First-principles data

DFT (PBEsol) run on HfTa5C6 (hafnium tantalum carbide) [P-3m1, #164] finished: cell volume = 133.5 Å³, number of atoms in the cell = 12, volume per atom = 11.13 Å³